monoclinic niobium tungsten selenide Nb3WSe8 (Cm) by HSE06 → computed bandgap Eg for a single spin orientation 0.69 eV
C16H10AgF6N4O2Sb (P-1) by r2SCAN+rVV10 → enthalpy of formation -0.49 eV atom⁻¹
orthorhombic potassium lanthanum chloride K2LaCl5 (Pnma), temp. 300 K by r2SCAN+rVV10 → lattice contribution to the thermal conductivity parallel to a 0.69 W/m·K, κph ∥ b 0.93 W/m·K, lattice part of the thermal conductivity along c 0.68 W/m·K
BaAuInO4 (Pnna) by r2SCAN → computed energy band gap 1.89 eV
cubic W3Ru intermetallic (Pm-3n), vanadium substituting for W, 1 in every 24 substituted by HSE06 → substitution energy E_sub -0.81 eV
orthorhombic silicon monotelluride (Cmc2_1), +1.5% axial strain along [001] at fixed cross-section by rev-vdW-DF2 (remark: doubtful) → mh* (harmonic average over directions) 0.350 m0
monoclinic Cs2Sb4S7 (P2_1/c) by r2SCAN+rVV10 → me* (20° from [101]) 0.32 m0, electron effective mass along b 0.83 m0, me* (17° from [10−1]) 1.4 m0
MgLa/ZnO(000-1) interface by r2SCAN → γ_int -8.10 J/m2
tetragonal ZrAu6Al intermetallic (P4/mmm) by MACE-MPA-0 (machine-learned potential) → incompressibility 128 GPa
orthorhombic calcium lead sulfide CaPbS2 (Cmmm) by r2SCAN+rVV10 → cell volume per atom 24.7 A^3/atom
WCrNiIr (Pmmm) by r2SCAN → unscreened Drude ħω_p 5.17 eV, minimum unscreened plasma energy over polarizations 4.84 eV, first (lowest) plasmon energy 16.01 eV, solar absorptance at zero transmittance 36 %, visible light transmission (VLT) through a 10 nm film 9 %, hyperbolic bandwidth 0.00 eV
Sr0.5Ca0.5Hf0.75Sn0.25O3/Pb0.5Ba0.5HfO3 heterojunction, (001) orientation, at the in-plane lattice constant of PbHfO3 by a dielectric-dependent hybrid + spin-orbit coupling (remark: this method failed a lab check: barrier for electrons) → conduction band lineup (Pb0.5Ba0.5HfO3 measured from Sr0.5Ca0.5Hf0.75Sn0.25O3) -0.983 eV
a-(TiO2)0.88(SiO2)0.12 by r2SCAN+rVV10 (remark: a learned potential made the glass) → Cahill-Watson-Pohl minimum thermal conductivity at T = 300 K 1.2 W/m·K, Cahill-Pohl minimum thermal conductivity at high temperature 1.4 W/m·K, longitudinal sound velocity vl 6.22 km s⁻¹, transverse acoustic velocity 3.43 km s⁻¹
hexagonal PrCuPb intermetallic (P6_3/mmc) by r2SCAN (remark: metallic, and in good metals electrons carry most of the heat) → B/G ratio 1.64, speed of sound (longitudinal) 3.71 km s⁻¹, shear wave velocity 2.15 km s⁻¹, mean sound velocity vm 2.39 km s⁻¹, θ_Debye 243 K, minimum lattice thermal conductivity κ_min 0.52 W/m·K
LaY2Al2 (P4/mbm) by r2SCAN → d ln μ/d ln V of the magnetic moment μ 3.19, bulk modulus −V(∂P/∂V) 52.9 GPa
Ba2TlTaO6 (Fm-3m) by LDA (remark: doubtful: it includes the strain energy of another functional's geometry) → enthalpy of formation -2.76 eV atom⁻¹
tetragonal GaOF (P4_12_12) by r2SCAN → incompressibility 93 GPa
monolayer MoSi2N4 on NiTe2 by r2SCAN+rVV10 → unrelaxed work of separation W_sep 0.286 J/m2, interface distance d 3.56 Å, work function Φ of the contact 4.67 eV, vacuum-level shift ΔE_vac upon sheet adsorption -0.219 eV
monoclinic potassium lithium ruthenium oxide KLiRu2O8 (C2/m) by r2SCAN → Ru–O nearest-neighbor distance 1.71 Å, Li–O nearest-neighbor distance 2.02 Å, K–O nearest-neighbor distance 2.76 Å
Tl2AgMnCl6 (I4/m) by r2SCAN → mean-field transition temperature TMF 450 K, Weiss temperature 450 K, width of the magnon spectrum 77 meV
cubic silver gallium chromium sulfide AgGaCr4S8 (F-43m) by r2SCAN → one-dimensional rms displacement of Ag atoms at 0 K 0.043 Å, one-dimensional rms displacement of Ga atoms at 0 K 0.041 Å, one-dimensional rms displacement of Cr atoms at 0 K 0.042 Å, one-dimensional rms displacement of S atoms at 0 K 0.048 Å
Rh2AuGa (P4/mmm) by r2SCAN → Ga 4p orbital occupancy per atom 2.0, EF-referenced center of mass of the occupied Ga 4p partial DOS -4.18 eV
cubic francium rubidium lutetium fluoride Fr2RbLuF6(110) surface (Fm-3m), 10.2 Å thick film by HSE06 → average nearest-neighbour interatomic distance 2.387 Å, geometric slab thickness excluding atomic radii 9.350 Å, separation of the closest pair of atoms 2.099 Å
cubic La3Ni4Ga4 intermetallic (I-43m) by r2SCAN → ρ 7.41 g/cm³, E_hull (compound itself excluded from the hull) 23 meV/atom, atomisation energy per atom 4.37 eV atom⁻¹, density of states at the Fermi level 0.57 per eV per atom